AlGeO$_{3}$ in P$\bar{3}$1m, electron carriers by HSE06 with spin–orbit coupling => Seebeck coefficient at room temperature and a carrier concentration of 1e+18 cm⁻³ -384 uV/K, Seebeck coefficient at room temperature and a carrier concentration of 1e+19 cm⁻³ -195 uV/K, Seebeck coefficient at room temperature and a carrier concentration of 1e+20 cm⁻³ -60 uV/K
zeolite Li-A(BW) (LiAlSiO$_{4}$·H$_{2}$O), electron carriers by HSE06 with spin–orbit coupling => Seebeck coefficient at room temperature and a carrier concentration of 1e+18 cm⁻³ -407 uV/K, Seebeck coefficient at room temperature and a carrier concentration of 1e+19 cm⁻³ -216 uV/K, Seebeck coefficient at room temperature and a carrier concentration of 1e+20 cm⁻³ -70 uV/K